| crystal | space group | system | method | result | experiment |
|---|---|---|---|---|---|
| VF3 | C2/c | - | r²SCAN+U | V–F nearest-neighbor distance 1.91 Å | - |
| Ca2Ag4Zn3Al | No. 115 | - | r2SCAN | bare Drude plasma energy 5.80 eV; lowest bare plasma energy over all polarisations 4.79 eV; position of the lowest plasmon resonance 8.78 eV; plasmonic quality factor −ε1/ε2 at 633 nm 2.2; solar absorptance at zero transmittance 18 %; daylight transmittance of a 10 nm film 40 % | - |
| Pm-3n V3Sn(110) on P63/mmc Cr2AlC(0001) | - | - | r²SCAN+rVV10 | separation work 5.23 J/m^2; shortest interatomic distance across the interface 2.12 Å; work function of V3Sn minus that of Cr2AlC -0.90 eV | - |
| Ba2PuO3N | No. 71 | - | HSE06 | theoretical band gap Eg 2.78 eV | - |
| Nb3Mn2Fe | P4/mmm | - | r2SCAN | density of electronic states at εF 0.62 per eV per atom | - |
| ordered Sn0.5Si0.5SSe | No. 5 | - | PET-OMAD-S (machine-learned potential) | Hill shear modulus 10.76 GPa; modulus of elasticity (Hill average) 26.66 GPa; Hill-averaged Poisson ratio 0.239; isotropic aggregate VP 2.848 km/s; isotropic aggregate VS 1.668 km/s; θD^el 185.0 K | - |
| BaLaPt2Zn2(10-10) | No. 164 | PtZn-terminated, with BaLa beneath | r2SCAN | mean of the two principal surface stresses (tension positive) 0.9 N/m | - |
| alpha-GaGeTe | - | vacant Ge site (Va_{Ge}), in the growth that favours it most | r²SCAN+rVV10 with HSE06 band edges | energy of defect formation with the Fermi level at the gap centre 1.11 eV | - |
| carlfriesite (CaTe3O8) | - | at 300 K | r2SCAN | third- to second-order force ratio F3/F2 in percent at classical thermal displacements 13; percentage contribution of four-phonon processes to the scattering of heat-carrying phonons 5; tunnelling contribution as a percentage of thermal conductivity 10 | - |
| IrCuMgGa | No. 119 | - | PET-MAD-S 1.6 (machine-learned potential) | c44 89.97 GPa; Hill-averaged Poisson ratio 0.342; isotropic aggregate VP 4.478 km/s; isotropic aggregate VS 2.192 km/s; θD^el 304.3 K | - |
| Sc2AgCu | No. 63 | - | HSE06 | ΔEf -0.27 eV per atom | - |
| tiemannite (HgSe) | - | - | PET-OMat (a learned potential that was trained on PBE), at its own relaxed structure and not DFT's | ΔEf -0.19 eV per atom | formation enthalpy = -10.4 kcal/mol (298 K) |